Simulation summary

Calculations on orthorhombic BaH₄S₃ [Pmc2₁] with r2SCAN + spin-orbit coupling yield a valence spin splitting of 0.00 meV, a valence spin splitting coefficient α of 0.10 eV Å and a conduction spin splitting of 0.00 meV.
Calculations on rhombohedral CuSTeY [R-3m] with r2SCAN + spin-orbit coupling yield a valence spin splitting of 0.00 meV, a valence spin splitting coefficient α of 0.00 eV Å, a conduction spin splitting of 0.00 meV and a conduction spin splitting coefficient α of 0.00 eV Å.
With r2SCAN + spin-orbit coupling, we obtain for orthorhombic Cl₆CsPb₂Tl [Amm2] a valence spin splitting of 0.00 meV, a valence spin splitting coefficient α of 0.08 eV Å, a conduction spin splitting of 39 meV and a conduction spin splitting coefficient α of 0.55 eV Å.
Calculations on monoclinic AsCdO₄Rb [P2₁/m] with r2SCAN + spin-orbit coupling yield a valence spin splitting of 0.00 meV, a valence spin splitting coefficient α of 0.00 eV Å, a conduction spin splitting of 0.00 meV and a conduction spin splitting coefficient α of 0.00 eV Å.
With r2SCAN + spin-orbit coupling, we obtain for orthorhombic CdGeHgO₄ [Cmcm] a valence spin splitting of 0.00 meV, a valence spin splitting coefficient α of 0.00 eV Å, a conduction spin splitting of 0.00 meV and a conduction spin splitting coefficient α of 0.00 eV Å.
With r2SCAN + spin-orbit coupling, we obtain for triclinic C₂₂H₁₆Cd₃N₃₀S₆ [P-1] a valence spin splitting of 0.00 meV, a valence spin splitting coefficient α of 0.00 eV Å, a conduction spin splitting of 0.00 meV and a conduction spin splitting coefficient α of 0.00 eV Å.
With r2SCAN + spin-orbit coupling, we obtain for tetragonal AuCs₅O₂Po [P4/mmm] a valence spin splitting of 0.00 meV, a valence spin splitting coefficient α of 0.00 eV Å, a conduction spin splitting of 0.00 meV and a conduction spin splitting coefficient α of 0.00 eV Å.
With r2SCAN + spin-orbit coupling, we obtain for RbCO2F [P21/m] a valence spin splitting of 0.00 meV, a valence spin splitting coefficient α of 0.00 eV Å, a conduction spin splitting of 0.00 meV and a conduction spin splitting coefficient α of 0.00 eV Å.